Simulation summary

Hf₂O₈SiSn (space group #3) by HSE06@PBE → calculated bandgap 5.4 eV